First-principles data

At the DFT (r2SCAN) level, Zr2Ag2Al (space group I4/mmm) shows a volume of the unit cell (10 atoms) of 189.8 Å³.

At the DFT (r2SCAN) level, rhombohedral ordered Sc0.5In0.25Ga0.25N (space group R3m) shows a unit-cell volume (hexagonal axes) of 270.2 Å³ and a number of atoms in the cell of 24.

At the DFT (PBE) level, rhombohedral NaAg4Sb2 (space group R-3m) shows a cell volume V (hexagonal axes) of 490.3 Å³ and a number of formula units Z of 3.

At the DFT (PBE) level, Pd4GeSi3 (space group Pm) shows a conventional cell volume of 123.5 Å³ and a number of atoms in the cell of 8.